Simulation summary

Within HSE06 hybrid DFT, 2H-WTe2 [P63/mmc] is found to have a volume of the conventional unit cell (6 atoms) of 163.3 Å³ and a volume per atom of 27.21 Å³.
Within r2SCAN meta-GGA, SC16 GaAs is found to have a volume of the unit cell of 337.3 Å³, a number of atoms in the cell of 16 and a volume per atom of 21.08 Å³.